Simulation summary

We ran r2SCAN with HSE06 band edges on a S-on-N substitution in monoclinic NH$_4$ScAs$_2$O$_7$ (P2$_1$/c) (remark: The perfect crystal gains by a distortion that a defect or a carrier set off in another calculation, so it is probably unstable at 0 K, and these numbers are for the undistorted form) and found that its trap level E$_t$ − E$_v$ (-1/+1) is 3.52 eV and its trap depth E$_c$ − E$_t$ (-1/+1) is 2.37 eV.

When the Cs(110)/LiZnP(110) interface is calculated with r2SCAN+rVV10, the smallest cross-interface atomic separation is 3.29 Å and the interfacial dipole is -1.69 eV.